[r²SCAN] Sc5Rh(20-1) surface (C2/m, monoclinic), Sc termination above Sc and Sc: electron work function = 3.1 eV